## CuGaTeS (Cc)
HSE results
unit cell volume (Z = 4): 367.2 Å³

## hexagonal molybdenum monophosphide
WC results
cell volume: 28.60 Å³
number of formula units Z: 1

## Rb₅CuBiSb (rubidium copper bismuth antimonide) (R3m)
r²SCAN results
volume of the conventional unit cell (hexagonal axes, 24 atoms): 985.4 Å³

## BaS₃Si (C2/m)
GGA-PBEsol results
unit cell volume (20 atoms): 484.8 Å³

## NaAl₅Ti₂O₁₂ (sodium aluminum titanium oxide) (Pba2)
HSE results
unit cell volume: 812.0 Å³
number of atoms in the cell: 80

## CaO₆S₂ (R3)
r2SCAN+D3(BJ) results
cell volume (hexagonal axes): 452.3 Å³
number of atoms in the cell: 27

## B₂Hf₂OSc (Cmmm)
GGA-PBE results
volume of the unit cell (Z = 2): 151.2 Å³

## Ba₂LaNbO₆ (barium lanthanum niobium oxide) (C2/m)
GGA-PBE results
conventional cell volume (20 atoms): 330.5 Å³

## Cl₂Cs₃F₄V (P4/mmm)
r2SCAN+U results
unit-cell volume: 237.3 Å³
number of formula units Z: 1

## AgBa₂BrO₂ (R-3m)
PBEsol+U results
cell volume V (hexagonal axes): 468.5 Å³
number of formula units Z: 3

## intermetallic Co₃Rh₂NiAl₆ (Immm)
HISS results
volume of the unit cell: 282.9 Å³
number of atoms in the cell: 24

## LiFeMo₂O₈ (lithium iron molybdenum oxide) (P-1)
r2SCAN+U results
volume of the conventional unit cell: 320.4 Å³
number of atoms in the cell: 24

## AlCTi₂ MAX phase (P6₃/mmc)
PET-OMat-S (machine-learned potential) results
conventional cell volume (Z = 2): 112.0 Å³
volume per atom: 14.00 Å³

## Ir4NbV3 (I4/mmm)
r2SCAN+rVV10 results
volume of the unit cell (Z = 2): 226.0 Å³

## MnCr3Te4 (P-42m)
PET-OMat-S (machine-learned potential) results
volume of the conventional unit cell (Z = 1): 244.9 Å³

## Ga2TaO5 (Pca21)
r²SCAN results
volume of the unit cell: 746.2 Å³
number of formula units Z: 8

## AlCuGa₂Ir₂Ti₃ (Amm2)
SevenNet-0 (machine-learned potential) results
conventional cell volume (Z = 2): 268.9 Å³

## Ge₂Pt₆Si (P-6)
r²SCAN results
unit cell volume: 136.8 Å³
number of formula units Z: 1

## AsBaLaSe (R3m)
GGA-PBEsol results
unit cell volume (hexagonal axes): 380.8 Å³
number of atoms in the cell: 12
volume per atom: 31.74 Å³

## MgMo₂Se₄ (magnesium molybdenum selenide) (Fd-3m)
HISS results
remark: not the ground state
cell volume V: 1328 Å³
number of atoms in the cell: 56
volume per atom: 23.71 Å³

## MgPb2SnTe2S2 (P2/m)
PET-OMat-S (machine-learned potential) results
volume of the conventional unit cell (Z = 1): 230.1 Å³

## Zn₃Mn₃O₈ (zinc manganese oxide) (C2/m)
r2SCAN+U results
unit cell volume (Z = 2): 295.7 Å³
volume per atom: 10.56 Å³

## Ta₂WGe₂ (tantalum tungsten germanide) (P4/mbm)
rev-vdW-DF2 results
unit cell volume: 162.8 Å³
number of formula units Z: 2

## double perovskite Ba₂CdO₆W
r²SCAN results
volume of the unit cell: 588.9 Å³
number of formula units Z: 4

## SnSi₅ (tin silicide) (P3m1)
GGA-PBE results
volume of the conventional unit cell: 136.4 Å³
number of formula units Z: 1
volume per atom: 22.74 Å³

## Ti₂Nb₃VN₆ (titanium niobium vanadium nitride) (Cm)
PET-OMat-S (machine-learned potential) results
unit cell volume: 246.3 Å³
number of formula units Z: 2
volume per atom: 10.26 Å³

## Al₂AsBN₂ (P3m1)
HSE results
volume of the unit cell (Z = 2): 139.3 Å³

## intermetallic NbWOs₆ (P-3m1)
SG4 results
volume of the conventional unit cell (Z = 2): 232.1 Å³

## Y3GaS2 (Cmcm)
r2SCAN+rVV10 results
volume of the conventional unit cell (24 atoms): 523.0 Å³

## PSbSr (P4/nmm)
GGA-PBEsol results
cell volume (Z = 2): 168.5 Å³

## Rb₂KTa₃O₉ (rubidium potassium tantalum oxide) (P3m1)
GGA-PBEsol results
conventional cell volume: 194.0 Å³
number of formula units Z: 1

## Pt₂Ge (platinum germanide) (P6₃/mmc)
GGA-PBEsol results
unit-cell volume (6 atoms): 91.82 Å³
volume per atom: 15.30 Å³